DFT results

Compound; Symmetry; Functional; Result
Hf4MoIn3; P4/mmm; DFT (r2SCAN); DOS at EF 0.69 per eV per atom
SrAg2SiSe3S; P1; r2SCAN+rVV10; bulk modulus B0 48 GPa
Ag3BiS3; R3c; DFT (r2SCAN); "mn* parallel to the (001) plane 0.52 m₀; conduction-band effective mass along c 0.41 m₀"
KSnF3; P21/m; DD-r2SCANH; calculated band gap 6.28 eV